DFT results

When Ga on Zr's site next to Nb on Zr's site in monoclinic ZrO2 (P21/c) is calculated with HSE06 (remark: shallow levels aren't counted), the lowest stable q is -2 e.

When an Al_Hf-W_Hf pair in HZO (HfZrO₄) (Pc, No. 7) (ordered alloy phase) is calculated with HSE06 (remark: some electrons of Al_Hf–W_Hf(-5) may be the host's own; Al_Hf–W_Hf(-5) may not be converged; shallow levels aren't counted), the lowest stable q is -5 e.

When a Li_Zn-v_Ga pair in IGZO (InGaZnO₄) (P2/m, No. 10) (ordered alloy phase) is calculated with HSE06 (remark: Li_Zn–v_Ga(-4) can rearrange into a lower defect; Li_Zn–v_Ga(-4) may not be converged; Li_Zn–v_Ga can rearrange into a lower defect; shallow levels aren't counted), the lowest stable q is -4 e.

We ran HSE06 on an As_C-Sn_C pair in diamond (carbon) (remark: As_C–Sn_C(0) may not be converged; shallow levels aren't counted) and found that its lowest stable q is 0 e.

We ran HSE06 on an Al_Ga-C_O pair in β-gallium oxide (remark: shallow levels aren't counted) and found that its lowest stable q is -2 e.

When the Ga_Sb defect in zinc-blende gallium antimonide is calculated with HSE06 (remark: shallow levels aren't counted), the lowest stable q is -2 e.

When a N_O-Si_Hf pair in zircon-type hafnium silicate is calculated with HSE06 (remark: shallow levels aren't counted), the lowest stable q is -3 e.